{"compound": "InAlO3", "space_group": "P63/mmc", "method": "r2SCAN", "hull distance [meV/atom]": 32, "cohesive energy Ec [eV per atom]": 5.45, "crystallographic density Dx [g/cm^3]": 5.80}
{"compound": "SrAlGeH", "space_group": "P3m1", "method": "r2SCAN", "hull distance [meV/atom]": 0.0, "cohesive energy Ec [eV per atom]": 3.51, "crystallographic density Dx [g/cm^3]": 4.02}
{"compound": "LiScW2O8", "space_group": "C2/c", "method": "r2SCAN", "hull distance [meV/atom]": 0.0, "cohesive energy Ec [eV per atom]": 6.40, "crystallographic density Dx [g/cm^3]": 6.69, "formation energy per atom including spin-orbit coupling [eV per atom]": -2.705}
{"compound": "Na2MgMn2O6", "space_group": "R-3", "method": "r²SCAN+U", "hull distance [meV/atom]": 35, "crystallographic density Dx [g/cm^3]": 3.82}
{"compound": "C6H6ONBr", "space_group": "P21", "method": "r²SCAN+rVV10", "hull distance [meV/atom]": 318, "cohesive energy Ec [eV per atom]": 4.76, "crystallographic density Dx [g/cm^3]": 2.02}
{"compound": "CrVO4-type InPO4", "space_group": "Cmcm", "method": "r2SCAN", "hull distance [meV/atom]": 0.0, "cohesive energy Ec [eV per atom]": 5.11, "crystallographic density Dx [g/cm^3]": 4.78, "measured": "density 4.9 g/cm³"}
{"compound": "RbLaGe2Cl8", "space_group": "P-1", "method": "r²SCAN+rVV10", "hull distance [meV/atom]": 102, "cohesive energy Ec [eV per atom]": 3.72, "crystallographic density Dx [g/cm^3]": 2.92}
{"compound": "Ca2Ge", "space_group": "Pnma", "method": "r2SCAN", "hull distance [meV/atom]": 0.0, "cohesive energy Ec [eV per atom]": 3.41, "crystallographic density Dx [g/cm^3]": 3.04}
{"compound": "Cs2SiH6", "space_group": "P-3m1", "method": "r2SCAN", "hull distance [meV/atom]": 26, "cohesive energy Ec [eV per atom]": 2.49, "crystallographic density Dx [g/cm^3]": 3.45}
{"compound": "HgZrTeO6", "space_group": "P-31c", "method": "r2SCAN", "hull distance [meV/atom]": 67, "cohesive energy Ec [eV per atom]": 4.56, "crystallographic density Dx [g/cm^3]": 7.02, "formation energy per atom including spin-orbit coupling [eV per atom]": -1.720}
{"compound": "Rb2CaP4O12", "space_group": "I-4", "method": "r2SCAN", "hull distance [meV/atom]": 1, "cohesive energy Ec [eV per atom]": 5.28, "crystallographic density Dx [g/cm^3]": 3.09}
{"compound": "AuSb2Xe2F12", "space_group": "P-1", "method": "r²SCAN+rVV10", "hull distance [meV/atom]": 0.0, "cohesive energy Ec [eV per atom]": 3.14, "crystallographic density Dx [g/cm^3]": 5.17, "formation energy per atom including spin-orbit coupling [eV per atom]": -1.954}
{"compound": "Ag3OsI2F6", "space_group": "C2/m", "method": "r2SCAN", "hull distance [meV/atom]": 0.0, "cohesive energy Ec [eV per atom]": 3.39, "crystallographic density Dx [g/cm^3]": 5.89, "formation energy per atom including spin-orbit coupling [eV per atom]": -1.345}
{"compound": "RbSmSe2", "space_group": "R-3m", "method": "r²SCAN+rVV10", "remark": "4f levels left out", "hull distance [meV/atom]": 0.0, "crystallographic density Dx [g/cm^3]": 5.22}
{"compound": "Ag2MgCl6", "space_group": "P21/c", "method": "r²SCAN+rVV10", "hull distance [meV/atom]": 26, "cohesive energy Ec [eV per atom]": 2.88, "crystallographic density Dx [g/cm^3]": 3.63}
{"compound": "Li3BP2O8", "space_group": "P-1", "method": "r2SCAN", "hull distance [meV/atom]": 12, "cohesive energy Ec [eV per atom]": 5.42, "crystallographic density Dx [g/cm^3]": 2.64, "measured": "density 2.637 g/cm³ (triclinic, X-ray density)"}
{"compound": "C8H3BrO4Zn", "space_group": "P21/c", "method": "r²SCAN+rVV10", "hull distance [meV/atom]": 231, "cohesive energy Ec [eV per atom]": 5.40, "crystallographic density Dx [g/cm^3]": 2.52}
{"compound": "Ce3N4", "space_group": "R-3m", "method": "r2SCAN", "hull distance [meV/atom]": 0.0, "cohesive energy Ec [eV per atom]": 6.02, "crystallographic density Dx [g/cm^3]": 7.36}
{"compound": "Li4NH", "space_group": "I41/a", "method": "r2SCAN", "hull distance [meV/atom]": 0.0, "cohesive energy Ec [eV per atom]": 2.70, "crystallographic density Dx [g/cm^3]": 1.24}
{"compound": "AgAlSi2O6", "space_group": "C2/c", "method": "r2SCAN", "hull distance [meV/atom]": 45, "cohesive energy Ec [eV per atom]": 5.92, "crystallographic density Dx [g/cm^3]": 3.65}
{"compound": "ZrF4", "space_group": "P21/c", "method": "r2SCAN", "hull distance [meV/atom]": 0.0, "cohesive energy Ec [eV per atom]": 5.89, "crystallographic density Dx [g/cm^3]": 4.62, "measured": "ZrF4 (C2/c): cohesive energy 5.85 eV per atom (heats of formation), density 4.5 g/cm³"}
{"compound": "Rb3LaHo2Se6", "space_group": "C2/m", "method": "r²SCAN+rVV10", "remark": "4f levels left out", "hull distance [meV/atom]": 7, "crystallographic density Dx [g/cm^3]": 5.35}
{"compound": "CdAsSe2Cl", "space_group": "C2/m", "method": "r²SCAN+rVV10", "hull distance [meV/atom]": 51, "cohesive energy Ec [eV per atom]": 2.81, "crystallographic density Dx [g/cm^3]": 5.06}
{"compound": "AgTeOF3", "space_group": "P42/n", "method": "r2SCAN", "hull distance [meV/atom]": 0.0, "cohesive energy Ec [eV per atom]": 3.40, "crystallographic density Dx [g/cm^3]": 5.77, "formation energy per atom including spin-orbit coupling [eV per atom]": -1.613}